First-principles data

| Formula | Symmetry | Functional | S_vib at 50 K [J/(mol K)] | S_vib at 100 K [J/(mol K)] | S_vib at 200 K [J/(mol K)] | S_vib at 298 K [J/(mol K)] | S_vib at 600 K [J/(mol K)] | S_vib at 1000 K [J/(mol K)] | lab value |
|---|---|---|---|---|---|---|---|---|---|
| orthorhombic CrScO4 | Fddd | r2SCAN+U | 5.4 | 25.2 | 73.8 | 114.0 | 202.2 | 274.2 | - |
| CuAl2-type FeGe2 | - | r2SCAN | 6.3 | 27.9 | 67.2 | 94.5 | 144.9 | 182.7 | - |
| tetragonal GaPt2Zr2Sb | I-42d | r2SCAN | 19.8 | 70.2 | 153.6 | 208.8 | 310.8 | 386.4 | - |
| SnGeSe4 | P-42c | r2SCAN+rVV10 | 45.0 | 101.4 | 184.2 | 239.4 | 340.8 | 417.0 | - |
| hexagonal Sr3Ba3As4P2 | P-62m | r2SCAN+rVV10 | 68 | 192 | 368 | 481 | 686 | 838 | - |
| PdSb2F12 | P-1 | r2SCAN+rVV10 | 46 | 125 | 267 | 380 | 610 | 794 | - |
| Rb7NaSi8 | Pa-3 | r2SCAN | 142 | 302 | 518 | 662 | 930 | 1131 | - |
| monoclinic V2CuBaNa2O8 | C2/c | r2SCAN | 25 | 91 | 218 | 318 | 528 | 697 | - |
| TlSbTe2 | R-3m | r2SCAN+rVV10 | 52.0 | 108.4 | 173.6 | 212.8 | 282.0 | 333.2 | - |
| BiRhTiO6 | P312 | r2SCAN | 12.6 | 45.0 | 116.1 | 179.1 | 315.9 | 425.7 | - |
| trigonal MnSrSeO6 | P312 | r2SCAN+U | 9.0 | 35.1 | 94.5 | 150.3 | 279.0 | 387.0 | - |
| AlCrGeO6 | P42nm | r2SCAN+U | 2.7 | 16.2 | 64.8 | 117.9 | 244.8 | 351.9 | - |
| NASICON-type AgTi2P3O12 | - | r2SCAN | 40 | 101 | 225 | 329 | 572 | 781 | - |
| monoclinic KGaSe2O8 | C2/m | r2SCAN | 26 | 78 | 178 | 257 | 430 | 574 | - |
| orthorhombic Au2V | Immm | r2SCAN | 17.7 | 48.0 | 91.5 | 119.7 | 171.0 | 209.1 | - |
| monoclinic Bi2Sr2O5 | P2_1/c | r2SCAN | 33.3 | 91.8 | 190.8 | 263.7 | 408.6 | 520.2 | Bi2Sr2O5 (phase not stated): standard entropy = 261.2 J/(mol K) (298.15 K, low-temperature heat capacity) |
| SrFe3(P2O7)2 | P21/c | r2SCAN+U | 20 | 90 | 240 | 370 | 667 | 922 | - |
| tetragonal CdSiN2 | I-42d | r2SCAN | 5.2 | 17.6 | 43.2 | 66.0 | 120.4 | 167.6 | - |
| trigonal Ti4Ni15O24 | P-3m1 | r2SCAN+U | 22 | 129 | 447 | 740 | 1380 | 1905 | - |
| Bi12NbO20 | I23 | r2SCAN | 145 | 363 | 713 | 974 | 1498 | 1907 | - |
| trigonal GaBiSeO6 | P-31c | r2SCAN | 15.3 | 46.8 | 113.4 | 172.8 | 305.1 | 414.0 | - |
| SmIr2Si2 | I4/mmm | r2SCAN | 13.0 | 46.0 | 103.5 | 145.5 | 227.5 | 290.0 | - |
| cubic Hg3Te2Br2 | I2_13 | r2SCAN+rVV10 | 109.2 | 203.0 | 314.3 | 382.2 | 503.3 | 592.2 | - |
| GdCrTeO6 | P-31c | r2SCAN+U | 9.9 | 38.7 | 101.7 | 159.3 | 290.7 | 399.6 | - |